Simulation summary

Cu1 Mg1 P2 Y1 (P3m1); PET-MAD-S 1.6 (machine-learned potential); unit cell volume (Z = 1): 95.32 Å³; volume per atom: 19.06 Å³
Ba2 Mn1 O8 P2 (C2/m); HISS; unit cell volume: 425.8 Å³; number of formula units Z: 2
Tb2 Tl1 (Pmmn); r2SCAN; unit cell volume (12 atoms): 338.5 Å³; volume per atom: 28.21 Å³
L12 Zr₃Al; RPBE; unit cell volume: 85.92 Å³; number of atoms in the cell: 4
brookite titanium(IV) oxide; SevenNet-l3i5 (machine-learned potential); unit cell volume: 264.8 Å³; number of atoms in the cell: 24
Cr3Si-type Ti₃Pt; MACE-MPA-0 (machine-learned potential); unit cell volume: 127.2 Å³; number of formula units Z: 2
AlB2-type CrB2 (P6/mmm); r2SCAN; unit cell volume: 23.46 Å³; number of atoms in the cell: 3
ScIn2YN4 (Pmm2); PBEsol; unit cell volume (Z = 1): 125.6 Å³; volume per atom: 15.70 Å³